At the HSE06 level, Ga3As2P (Imm2) shows a heat of formation of -0.47 eV per atom.
According to r²SCAN, Rh₄Sr₃Sb₄ (I4̄3m, cubic) has a R(450 nm) of 43 %, a R(550 nm) of 45 %, a R(633 nm) of 42 % and a R(650 nm) of 43 %.
According to r²SCAN, PtY₄Se₃ (Cmmm, orthorhombic) has an ε_2 at 0.5 eV excluding the intraband (Drude) term of 47, an ε_2 at 0.75 eV excluding the intraband (Drude) term of 29, an ε_2 at 1 eV excluding the intraband (Drude) term of 14, an ε_2 at 1.25 eV excluding the intraband (Drude) term of 8.2, an ε_2 at 1.5 eV excluding the intraband (Drude) term of 5.8 and an ε_2 at 2 eV excluding the intraband (Drude) term of 4.3.
At the r²SCAN level, Ni₂LaCaP₂ (P3̄m1, trigonal) shows a Drude plasma energy ħΩ_p of 3.61 eV, a v_F,rms of 5.26 ×10⁵ m/s, a figure of merit ρ_0λ of 21.3 ×10⁻¹⁶ Ω m², a smallest principal plasma frequency of 0.72 eV, a plasma frequency along the direction where it is highest of 4.39 eV and a product of resistivity and electron mean free path along the most favourable axis of 14.5 ×10⁻¹⁶ Ω m².
According to fully quasi-harmonic phonons in HSE06 (with r2SCAN's k-mesh correction), Si₃PON₅ (P2₁, monoclinic) has a HSE06 fully quasi-harmonic mean linear CTE at room temperature of 1.1 10⁻⁶/K.
According to HSE06, Na₄KI₅ (Immm, orthorhombic) has a calculated band gap of 4.70 eV.
According to HSE06 with spin–orbit coupling, Bi₂Ca₂O₂S₃ (C2/m, monoclinic) has an intrinsic thermopower at 900 K of -60 μV K⁻¹.
According to r²SCAN, Cr₂VAs₃ (P6₃/mcm, hexagonal) has a heat of formation of -0.47 eV per atom.
According to HISS, Mn2FeC6As6 (P-31m) has a net magnetic moment μ of 0.67 μB per atom.
At the PBEsol level, TlCdPSe (R3m, rhombohedral) shows a Voigt–Reuss–Hill shear modulus of 20.10 GPa, a Hill Young's modulus E_H of 53.56 GPa, an elastic stiffness constant C11 of 86.72 GPa, an elastic stiffness constant C12 of 39.68 GPa, an elastic stiffness constant C13 of 33.56 GPa and an elastic stiffness constant C33 of 91.93 GPa.
At the r2SCAN+rVV10 level, Nb4MoS10 (R3m) shows a volume per atom of 19.3 Å³/atom.
According to mBEEF, the (010) surface of TiAl (Pmma) (5.8 Å film) has an electronic density of states near the Fermi level (within about 0.2 eV) of 1.330 states/eV per atom.
According to HSE06 with spin–orbit coupling, Sn₂Bi₂Te₅ (P3̄m1, trigonal) has an intrinsic electrical conductivity in the a direction divided by the relaxation time at room temperature of 2.6 ×10¹⁸ per Ω m s, an intrinsic electrical conductivity in the a direction divided by the relaxation time at 600 K of 7.4 ×10¹⁸ per Ω m s, an intrinsic electrical conductivity in the a direction divided by the relaxation time at 900 K of 12 ×10¹⁸ per Ω m s, an intrinsic electrical conductivity in the c direction divided by the relaxation time at room temperature of 1.0 ×10¹⁸ per Ω m s, an intrinsic electrical conductivity in the c direction divided by the relaxation time at 600 K of 2.9 ×10¹⁸ per Ω m s and an intrinsic electrical conductivity in the c direction divided by the relaxation time at 900 K of 4.7 ×10¹⁸ per Ω m s.
According to HSE06, a substitutionally disordered alloy of Hf(S₀.₈₈₉Se₀.₁₁₁)₂ (P3̄m1, trigonal) has a calculated electronic band gap E_g with SOC included of 1.72 eV, a calculated minimum direct band gap over the sampled k-points of 2.71 eV and a calculated band gap bowing parameter of 0.41 eV.
At the r²SCAN level, Rh₃AlSr₈O₁₆ (I4̄2m, tetragonal) shows a logarithmic derivative of the magnetic moment with respect to volume of 0.10 and a bulk modulus under hydrostatic loading of 132 GPa.
According to r²SCAN, Ru₂CrV₅ (I4/mmm, tetragonal) has a volume per atom of 13.0 Å³/atom.